First-principles data

Zr2TeSe (space group P-6m2) by r2SCAN meta-GGA → volume of the conventional unit cell 87.97 Å³, number of formula units Z 1